Ni3As [Cmcm] by r2SCAN meta-GGA => density ρ 8.80 g cm⁻³, decomposition energy ΔE_d (compound minus competing phases) 40 meV per atom, cohesive energy E_c 4.36 eV per atom, density of states at the Fermi energy 0.70 per eV per atom
Ni8Ir [I4/mmm] by r2SCAN meta-GGA => 400–700 nm absorption cross section per volume of a sphere in water in the small-particle limit 12 μm²/μm³, 700–1350 nm absorption cross section per volume of a sphere in water in the small-particle limit 3.1 μm²/μm³
amorphous Si3N4, Tl substitutional on Si, mean over sites, Fermi level at the valence band's top, against hcp Tl and Si by r2SCAN meta-GGA (remark: the same calculation in HSE06 failed its lab check in oxides; a learned potential made the glass) => defect formation energy E_f in the 0 charge state 6.82 eV, defect formation energy E_f in the -1 charge state 7.05 eV, defect formation energy E_f in the -2 charge state 9.55 eV, defect formation energy E_f in the -3 charge state 11.77 eV
Sc3Cu2Ga4 [C2/m] by r2SCAN meta-GGA => electric field gradient (EFG) V_zz at copper nuclei 5.12 ×10²¹ V/m², (V_xx − V_yy)/V_zz at the Cu site 0.16, magnitude of C_Q(Cu) 27.2 MHz, position of the highest-frequency peak in the copper NQR spectrum 13.7 MHz
Ta3NbW4 [Pmmm] by r2SCAN meta-GGA => stiffness matrix element C11 373 GPa, stiffness matrix element C12 190 GPa, stiffness matrix element C13 190 GPa, stiffness matrix element C22 347 GPa, stiffness matrix element C23 221 GPa, stiffness matrix element C33 348 GPa
BaY4Si5O17 [P21/m], Y antisite on the Ba site by r2SCAN with HSE06 band edges => ZPL energy for hole capture by the 0 charge state 5.73 eV, relaxation energy for hole capture in charge state 0 0.90 eV, average phonon energy ⟨ħω⟩ for hole trapping at a defect of charge 0 71 meV, lower bound on the Huang–Rhys factor S for hole capture in charge state 0 12.7, ΔE_b (classical, nonradiative hole capture, q = 0) 6.45 eV, peak emission energy E_em for hole capture at charge 0 (if radiative) 4.83 eV
ScTi4Se8 [C2] by r2SCAN meta-GGA => slope of ln(magnetic moment) vs. ln(volume) 1.50, modulus of hydrostatic compression 52.2 GPa
PuBi2 [Cmcm] by r2SCAN+rVV10 => volume 30 Å^3/atom
NbC(100) (Fm-3m) contact to CsAuCl3(001) (I4/mmm) by r2SCAN+rVV10 with HSE06 band edges (remark: this method failed a lab check: a barrier's change between two metals on one substrate) => E_c − E_F at the interface -0.01 eV, E_F − E_v at the interface 0.85 eV
C6H10Cu2N20 [P21/c] by r2SCAN+rVV10 => ΔE_f 0.2 eV per atom
MoRu2 [Cmcm] by MACE-MPA-0 (machine-learned potential) => lowest Γ-point phonon frequency excluding acoustic modes (imaginary reported as negative) 104.2 cm^-1
ZnInAlTe2Se2 [C2] by r2SCAN+rVV10 => ΔE_f -0.7 eV per atom